First-principles data

Compound; Symmetry; System; Theory; γ [mJ/(mol K²)]
DyTi2In4; I4/mmm; -; PBEsol+DMFT; 13.643
V2In; I4/mmm; -; PBEsol+DMFT; 6.792
TaW2MoP4; Amm2; -; PBEsol+DMFT; 8.264
vanadium diantimonide (VSb2); I4/mcm; -2% biaxial strain in the (110) plane; PBEsol+DMFT; 9.255